Computed values

hexagonal intermetallic Ca$_5$Pt$_3$ [No. 193] by r²SCAN => reflectance (450 nm) 35 %, reflectance (550 nm) 57 %, reflectance (633 nm) 62 %, reflectance (650 nm) 61 %
CaAu4Zn2Ga [R-3m] by r²SCAN => reflectance (450 nm) 76 %, reflectance (550 nm) 66 %, reflectance (633 nm) 69 %, reflectance (650 nm) 69 %
Nb4Ru5Al [P4/mmm] by r²SCAN => reflectance (450 nm) 58 %, reflectance (550 nm) 58 %, reflectance (633 nm) 54 %, reflectance (650 nm) 54 %
orthorhombic intermetallic AgAu$_2$Zn$_3$ [No. 65] by r²SCAN => reflectance (450 nm) 62 %, reflectance (550 nm) 69 %, reflectance (633 nm) 77 %, reflectance (650 nm) 79 %
orthorhombic SrCuGe$_2$ (strontium copper germanide) [No. 63] by r²SCAN => reflectance (450 nm) 42 %, reflectance (550 nm) 44 %, reflectance (633 nm) 47 %, reflectance (650 nm) 48 %
tetragonal intermetallic Nb$_{14}$WIn [No. 123] by r²SCAN => reflectance (450 nm) 54 %, reflectance (550 nm) 60 %, reflectance (633 nm) 67 %, reflectance (650 nm) 68 %
orthorhombic ScHfB$_4$ (scandium hafnium boride) [No. 71] by r²SCAN => reflectance (450 nm) 47 %, reflectance (550 nm) 42 %, reflectance (633 nm) 36 %, reflectance (650 nm) 35 %
tetragonal intermetallic Mg$_5$Au$_4$Sn [No. 123] by r²SCAN => reflectance (450 nm) 81 %, reflectance (550 nm) 85 %, reflectance (633 nm) 86 %, reflectance (650 nm) 87 %
rhombohedral intermetallic Sc$_4$MgPdGa$_2$ [No. 166] by r²SCAN => reflectance (450 nm) 49 %, reflectance (550 nm) 51 %, reflectance (633 nm) 55 %, reflectance (650 nm) 55 %
orthorhombic Pt$_5$Zn$_2$Ge (platinum zinc germanide) [No. 55] by r²SCAN => reflectance (450 nm) 56 %, reflectance (550 nm) 64 %, reflectance (633 nm) 67 %, reflectance (650 nm) 69 %
cubic intermetallic LaYAl$_2$ [No. 225] by r²SCAN => reflectance (450 nm) 62 %, reflectance (550 nm) 60 %, reflectance (633 nm) 63 %, reflectance (650 nm) 64 %
Mg8ZnGa2 [C2/m] by r²SCAN => reflectance (450 nm) 81 %, reflectance (550 nm) 78 %, reflectance (633 nm) 76 %, reflectance (650 nm) 75 %
orthorhombic SrRu$_2$C$_2$ (strontium ruthenium carbide) [No. 70] by r²SCAN => reflectance (450 nm) 47 %, reflectance (550 nm) 47 %, reflectance (633 nm) 48 %, reflectance (650 nm) 48 %
KAg2 [P63/mmc] by r²SCAN => reflectance (450 nm) 63 %, reflectance (550 nm) 61 %, reflectance (633 nm) 56 %, reflectance (650 nm) 55 %
hexagonal intermetallic YCo$_6$Sn$_6$ [No. 191] by r²SCAN => reflectance (450 nm) 47 %, reflectance (550 nm) 51 %, reflectance (633 nm) 49 %, reflectance (650 nm) 49 %
LaTiRh [P4/nmm] by r²SCAN => reflectance (450 nm) 51 %, reflectance (550 nm) 51 %, reflectance (633 nm) 47 %, reflectance (650 nm) 48 %